DFT-r2SCAN run on Ga3La (space group No. 194) finished: shear modulus = 43.7 GPa, Young's modulus = 108 GPa, Poisson ratio = 0.24, density = 6.68 g/cm³, hydrostatic bulk modulus = 69.3 GPa, universal anisotropy index = 0.29
r²SCAN+rVV10 run on O5PuTe (space group No. 57) finished: net moment = 0.29 μB/atom
DFT-r2SCAN run on LaScSn (space group No. 129) finished: colour CIELAB (L*) = 75, colour CIELAB (a*) = -2, colour CIELAB (b*) = 3, colour CIELAB (C*) = 4
r²SCAN+rVV10 run on BaO4 (space group No. 166) finished: shear modulus = 18 GPa, Young's modulus = 49 GPa
r²SCAN+rVV10 run on interface between TiN (001) and N-terminated δ-MoN-structured MoN (11−20) finished: work of separation = 1.54 J/m², work of adhesion (at most twice the metal's surface energy) = 1.54 J/m², spacing = 2.24 Å
r²SCAN+rVV10 run on MoNb2Te6 (space group No. 12) finished: states at the Fermi level per eV per atom of its element (Nb 4d) = 0.37, states at the Fermi level per eV per atom of its element (Mo 4d) = 0.50, states at the Fermi level per eV per atom of its element (Te 5s) = 0.007, states at the Fermi level per eV per atom of its element (Te 5p) = 0.22
DFT-r2SCAN run on Cs2GeO4Pd (space group No. 84) finished: volume = 24.2 Å³/atom
rVV10 run on C12H18As2O5 (space group P1), at 1.5 GPa finished: mean electron mass = 1.41 m_e
r²SCAN+rVV10 with HSE06 band edges run on ClInS4Sb2 (space group No. 12), v(Cl) center, under the most favorable growth conditions for the defect (remark: further charges may be stable) finished: formation energy with Fermi level at valence band top (charge +1) = -0.21 eV, formation energy with Fermi level at valence band top (charge 0) = 1.86 eV, formation energy with Fermi level at valence band top (charge -1) = 3.72 eV
DFT-r2SCAN run on TiPdPtZn (space group I-4m2) finished: reflectance (450 nm) = 47 %, reflectance (550 nm) = 54 %, reflectance (633 nm) = 53 %, reflectance (650 nm) = 53 %
r²SCAN+rVV10 run on AgRbSe4 (space group No. 19) finished: mean phonon frequency (Rb) = 68 cm-1, mean phonon frequency (Ag) = 82 cm-1, mean phonon frequency (Se) = 132 cm-1
r²SCAN with HSE06 band edges run on chalcopyrite InGaP2 (space group I-42d), Mg on In's site, in the growth that favours it most finished: formation energy with Fermi level at valence band top (charge 0) = 1.20 eV, formation energy with Fermi level at valence band top (charge -1) = 1.24 eV